TbFrTe2 (No. 166) | r2SCAN+rVV10 shifted to the HSE06 gap | long-wavelength index of refraction 2.51 | ε∞ 6.29 | refractive index at 589 nm 2.83 | static electronic birefringence 0.080 | double refraction for 589 nm light 0.143 | direct absorption edge (α = 1 μm⁻¹) 2.67 eV
AcPb2KCl8 (No. 47) | r2SCAN+rVV10 shifted to the HSE06 gap | long-wavelength index of refraction 1.91 | ε∞ 3.64 | refractive index at 589 nm 1.95 | static electronic birefringence 0.007 | double refraction for 589 nm light 0.007 | constringence 27
SrCuF4 (I41/a) | r2SCAN shifted to the HSE06 gap | long-wavelength index of refraction 1.47 | ε∞ 2.15 | refractive index at 589 nm 1.47 | static electronic birefringence 0.040 | double refraction for 589 nm light 0.043 | constringence 83
Na3P (No. 185) | r2SCAN shifted to the HSE06 gap | long-wavelength index of refraction 2.58 | ε∞ 6.64 | refractive index at 589 nm 2.93 | static electronic birefringence 0.064 | double refraction for 589 nm light 0.225 | direct absorption edge (α = 1 μm⁻¹) 1.12 eV
GaInNiF6 (No. 149) | r2SCAN+U shifted to the HSE06 gap | long-wavelength index of refraction 1.61 | ε∞ 2.60 | refractive index at 589 nm 1.65 | static electronic birefringence 0.016 | double refraction for 589 nm light 0.022 | constringence 25
C8H12BClN4Se2Zn (No. 2) | r2SCAN+rVV10 shifted to the HSE06 gap | long-wavelength index of refraction 1.86 | ε∞ 3.47 | refractive index at 589 nm 1.91 | static electronic birefringence 0.255 | double refraction for 589 nm light 0.295 | constringence 23
Pb2SrBaBr8 (No. 47) | r2SCAN shifted to the HSE06 gap + spin-orbit coupling | long-wavelength index of refraction 2.08 | ε∞ 4.33 | refractive index at 589 nm 2.19 | static electronic birefringence 0.008 | double refraction for 589 nm light 0.013 | constringence 13
WFe3Sr4O12 (No. 123) | r2SCAN+U shifted to the HSE06 gap | long-wavelength index of refraction 2.61 | ε∞ 6.82 | refractive index at 589 nm 2.01 | static electronic birefringence 0.439 | double refraction for 589 nm light 0.671 | direct absorption edge (α = 1 μm⁻¹) 1.20 eV
Na2ZrGe2O7 (P-1) | r2SCAN shifted to the HSE06 gap | long-wavelength index of refraction 1.73 | ε∞ 3.00 | refractive index at 589 nm 1.76 | static electronic birefringence 0.049 | double refraction for 589 nm light 0.053 | constringence 44
CeTl4S4 (No. 12) | r2SCAN+rVV10 shifted to the HSE06 gap | long-wavelength index of refraction 2.85 | ε∞ 8.14 | refractive index at 589 nm 3.29 | static electronic birefringence 0.056 | double refraction for 589 nm light 0.095 | direct absorption edge (α = 1 μm⁻¹) 1.93 eV
C26H18Cl2N2Pd (No. 2) | r2SCAN+rVV10 shifted to the HSE06 gap | long-wavelength index of refraction 1.98 | ε∞ 3.94 | refractive index at 589 nm 2.15 | static electronic birefringence 0.629 | double refraction for 589 nm light 0.801 | direct absorption edge (α = 1 μm⁻¹) 2.57 eV
Li2BiSbTe4 (P2/m) | r2SCAN shifted to the HSE06 gap + spin-orbit coupling | long-wavelength index of refraction 4.40 | ε∞ 19.4 | refractive index at 589 nm 5.48 | static electronic birefringence 0.435 | double refraction for 589 nm light 0.494 | direct absorption edge (α = 1 μm⁻¹) 0.75 eV
CdUBr6 (C2/m) | r2SCAN+rVV10 shifted to the HSE06 gap | long-wavelength index of refraction 1.87 | ε∞ 3.51 | refractive index at 589 nm 1.92 | static electronic birefringence 0.067 | double refraction for 589 nm light 0.072 | constringence 28
CaBiO2Cl (P21/m) | r2SCAN shifted to the HSE06 gap | long-wavelength index of refraction 1.96 | ε∞ 3.82 | refractive index at 589 nm 2.00 | static electronic birefringence 0.094 | double refraction for 589 nm light 0.102 | constringence 27
Cu3(TeO3)2I2 (C2/m) | r2SCAN+rVV10 shifted to the HSE06 gap | long-wavelength index of refraction 2.24 | ε∞ 5.03 | refractive index at 589 nm 2.41 | static electronic birefringence 0.499 | double refraction for 589 nm light 0.664 | direct absorption edge (α = 1 μm⁻¹) 2.82 eV
Cs5IO6 (No. 12) | r2SCAN shifted to the HSE06 gap | long-wavelength index of refraction 1.78 | ε∞ 3.17 | refractive index at 589 nm 1.81 | static electronic birefringence 0.024 | double refraction for 589 nm light 0.028 | constringence 34
C14H13ClO4 (No. 2) | r2SCAN+rVV10 shifted to the HSE06 gap | long-wavelength index of refraction 1.73 | ε∞ 3.01 | refractive index at 589 nm 1.77 | static electronic birefringence 0.254 | double refraction for 589 nm light 0.289 | constringence 24
K3Er2YS6 (C2/m) | r2SCAN+rVV10 shifted to the HSE06 gap | long-wavelength index of refraction 2.15 | ε∞ 4.61 | refractive index at 589 nm 2.24 | static electronic birefringence 0.096 | double refraction for 589 nm light 0.120 | constringence 16
Na5KBr6 (No. 12) | r2SCAN+rVV10 shifted to the HSE06 gap | long-wavelength index of refraction 1.68 | ε∞ 2.81 | refractive index at 589 nm 1.70 | static electronic birefringence 0.000 | double refraction for 589 nm light 0.000 | constringence 37
NaAlSe2O8 (No. 12) | r2SCAN shifted to the HSE06 gap | long-wavelength index of refraction 1.69 | ε∞ 2.84 | refractive index at 589 nm 1.70 | static electronic birefringence 0.045 | double refraction for 589 nm light 0.047 | constringence 55
CdCe2Rb2Se6 (No. 12) | r2SCAN+rVV10 shifted to the HSE06 gap | long-wavelength index of refraction 2.46 | ε∞ 6.05 | refractive index at 589 nm 3.45 | static electronic birefringence 0.336 | double refraction for 589 nm light 1.288 | direct absorption edge (α = 1 μm⁻¹) 2.04 eV
C13H14N2O (No. 2) | r2SCAN+rVV10 shifted to the HSE06 gap | long-wavelength index of refraction 1.91 | ε∞ 3.66 | refractive index at 589 nm 2.13 | static electronic birefringence 0.731 | double refraction for 589 nm light 1.172 | direct absorption edge (α = 1 μm⁻¹) 2.71 eV
CoCaF4 (No. 140) | r2SCAN+U shifted to the HSE06 gap | long-wavelength index of refraction 1.52 | ε∞ 2.31 | refractive index at 589 nm 1.53 | static electronic birefringence 0.003 | double refraction for 589 nm light 0.003 | constringence 77
KCrP2S7 (C2) | r2SCAN shifted to the HSE06 gap | long-wavelength index of refraction 2.25 | ε∞ 5.05 | refractive index at 589 nm 2.37 | static electronic birefringence 0.180 | double refraction for 589 nm light 0.232 | constringence 13
PaYBa2O6 (No. 12) | r2SCAN shifted to the HSE06 gap | long-wavelength index of refraction 1.93 | ε∞ 3.72 | refractive index at 589 nm 1.96 | static electronic birefringence 0.020 | double refraction for 589 nm light 0.022 | constringence 46
C11H12N2O3S (P-1) | r2SCAN+rVV10 shifted to the HSE06 gap | long-wavelength index of refraction 1.79 | ε∞ 3.20 | refractive index at 589 nm 1.84 | static electronic birefringence 0.358 | double refraction for 589 nm light 0.407 | constringence 21
W3CsBr3Cl4 (No. 163) | r2SCAN+U+rVV10 shifted to the HSE06 gap | long-wavelength index of refraction 2.18 | ε∞ 4.76 | refractive index at 589 nm 2.29 | static electronic birefringence 0.023 | double refraction for 589 nm light 0.028 | constringence 15
AgVO(AsO4) (C2/c) | r2SCAN+U shifted to the HSE06 gap | long-wavelength index of refraction 2.29 | ε∞ 5.23 | refractive index at 589 nm 2.45 | static electronic birefringence 0.543 | double refraction for 589 nm light 0.595 | direct absorption edge (α = 1 μm⁻¹) 1.84 eV
AgTl3Cs2F12 (No. 166) | r2SCAN shifted to the HSE06 gap | long-wavelength index of refraction 1.56 | ε∞ 2.44 | refractive index at 589 nm 1.59 | static electronic birefringence 0.052 | double refraction for 589 nm light 0.056 | direct absorption edge (α = 1 μm⁻¹) 2.97 eV
MnYCsI6 (No. 149) | r2SCAN+U+rVV10 shifted to the HSE06 gap | long-wavelength index of refraction 1.90 | ε∞ 3.60 | refractive index at 589 nm 1.96 | static electronic birefringence 0.028 | double refraction for 589 nm light 0.037 | constringence 19
Bi2Ni4Zr2HfSb2 (No. 121) | r2SCAN shifted to the HSE06 gap | long-wavelength index of refraction 4.24 | ε∞ 18.0 | refractive index at 589 nm 5.27 | static electronic birefringence 0.076 | double refraction for 589 nm light 0.202 | direct absorption edge (α = 1 μm⁻¹) 1.35 eV
C10H10Br6CuN2 (P-1) | r2SCAN+rVV10 shifted to the HSE06 gap | long-wavelength index of refraction 1.84 | ε∞ 3.39 | refractive index at 589 nm 1.94 | static electronic birefringence 0.156 | double refraction for 589 nm light 0.191 | direct absorption edge (α = 1 μm⁻¹) 2.34 eV